Computed values

Al2CuIr (P-6m2, #187) was studied in DFT-PBEsol, where its unit cell volume equals 55.08 Å³ and its number of formula units Z equals 1. Within DFT (r2SCAN), Pt10NiPd (Cm) (remark: doubtful) is found to have a unit cell volume (Z = 2) of 362.1 Å³. Within PET-OMat-S (machine-learned potential), GeLaNRu2Si (I4mm, #107) is found to have a unit cell volume of 203.2 Å³ and a number of formula units Z of 2. CrNb3 (Immm, #71) was studied in DFT (r2SCAN), where its unit cell volume (8 atoms) equals 131.3 Å³. Within MACE-MPA-0 (machine-learned potential), double perovskite LiO6ReSr2 (Fm-3m, #225) is found to have a unit cell volume (40 atoms) of 499.8 Å³ and a volume per atom of 12.49 Å³. Within WC, BaCuP (P6_3/mmc, #194) is found to have a unit cell volume of 135.7 Å³ and a number of atoms in the cell of 6. Within DFT (LDA), WAg (P4/nmm) is found to have a unit cell volume (8 atoms) of 128.1 Å³ and a volume per atom of 16.01 Å³. SiGe4C (P3m1) was studied in DFT (LDA), where its unit cell volume equals 107.3 Å³ and its number of formula units Z equals 1. Bi2BrI3La2O4 (I4mm, #107) was studied in rev-vdW-DF2, where its unit cell volume equals 594.3 Å³, its number of atoms in the cell equals 24 and its volume per atom equals 24.76 Å³. Ca2O2Br2Cl (Cm) was studied in DFT (LDA), where its unit cell volume (Z = 2) equals 294.2 Å³ and its volume per atom equals 21.02 Å³. Within DFT (LDA), Br5IInNa2Sb (P1, #1) is found to have a unit cell volume of 319.8 Å³, a number of formula units Z of 1 and a volume per atom of 31.98 Å³. O7Si2Ti2 (C2/m, #12) was studied in r²SCAN+U, where its unit cell volume equals 243.3 Å³ and its number of atoms in the cell equals 22. GeMn2Sn (Imm2, #44) was studied in DFT (r2SCAN), where its unit cell volume equals 435.6 Å³ and its number of formula units Z equals 6. BiBr (C2/m, #12) was studied in r²SCAN+D3(BJ), where its unit cell volume (Z = 8) equals 560.1 Å³. AgPd5V2 (I4/mmm, #139) was studied in SevenNet-l3i5 (machine-learned potential) (remark: not the ground state), where its unit cell volume (Z = 2) equals 242.6 Å³ and its volume per atom equals 15.16 Å³. Within DFT-PBEsol, AgBaScSe3 (Cmcm, #63) is found to have a unit cell volume of 585.7 Å³ and a number of atoms in the cell of 24. Within DFT (r2SCAN), CaCdSe2 (P4/mmm) is found to have a unit cell volume (4 atoms) of 98.83 Å³. Ge5Si4Sn (I-4m2, #119) was studied in DFT (LDA), where its unit cell volume equals 435.6 Å³ and its number of formula units Z equals 2. AlN7Sc4Y2 (Imm2, #44) was studied in PET-OMAD-S (machine-learned potential), where its unit cell volume equals 329.1 Å³, its number of atoms in the cell equals 28 and its volume per atom equals 11.75 Å³. In2LaY2 (P-1, #2) was studied in DFT (r2SCAN), where its unit cell volume (10 atoms) equals 302.1 Å³. F6LiP (R-3, #148) was studied in DFT (r2SCAN), where its unit cell volume (hexagonal axes, Z = 3) equals 256.3 Å³ and its volume per atom equals 10.68 Å³. Within DFT-PBE, CsCl-type RuSi is found to have a unit cell volume of 25.34 Å³ and a number of formula units Z of 1. Within r²SCAN+U, AcO6SrTi2 (Fm-3m, #225) is found to have a unit cell volume of 496.8 Å³ and a number of formula units Z of 4. Nb2V (I4/mmm, #139) was studied in r²SCAN+SOC, where its unit cell volume equals 98.77 Å³ and its number of atoms in the cell equals 6. Pt5Ru (P4/mmm, #123) was studied in r²SCAN+SOC, where its unit cell volume equals 89.90 Å³ and its number of formula units Z equals 1. SrMg6AlIn (P4mm) was studied in optB88-vdW, where its unit cell volume equals 226.8 Å³ and its number of atoms in the cell equals 9. Within DFT-PBE, Br6CaCs2Zn (Fm-3m, #225) is found to have a unit cell volume of 1377 Å³, a number of atoms in the cell of 40 and a volume per atom of 34.42 Å³. Within DFT-PBE, LiCuO (Cmcm) is found to have a unit cell volume (12 atoms) of 158.7 Å³ and a volume per atom of 13.23 Å³. AsGaInP (I2_12_12_1, #24) was studied in PBE+D4, where its unit cell volume (16 atoms) equals 383.7 Å³. Within DFT (r2SCAN), Pd3CuIn4 (Im-3m) is found to have a unit cell volume (Z = 2) of 276.0 Å³ and a volume per atom of 17.25 Å³. TiO2 (R3m) was studied in r²SCAN+D3(BJ), where its unit cell volume (hexagonal axes) equals 101.4 Å³, its number of atoms in the cell equals 9 and its volume per atom equals 11.27 Å³. Within DFT (r2SCAN), La6N5 (C2/m, #12) is found to have a unit cell volume of 447.5 Å³ and a number of formula units Z of 2.